First-principles data

Q: What does r2SCAN give for Cs$_2$O (Fm-3m)?
A: The conventional cell volume is 374.6 Å³ and the number of formula units Z is 4.

Q: What does PET-OMat-S (machine-learned potential) give for PbZnS2 (P-4m2)?
A: The conventional cell volume (4 atoms) is 109.0 Å³.

Task: estimate the LDA result for GaBi$_2$SbTe$_6$ (Cm).
Answer: conventional cell volume 644.5 Å³ and number of formula units Z 2

Task: estimate the r2SCAN result for AgRhY$_4$ (F-43m).
Answer: conventional cell volume 2459 Å³ and number of formula units Z 16